| Compound | Symmetry | System | Method | Phonon frequency below which 50% of the heat is carried [cm^-1] | Phonon frequency below which 90% of the heat is carried [cm^-1] |
|---|---|---|---|---|---|
| InMoO4 | P21/c | at 600 K | r2SCAN+U | 66 | 229 |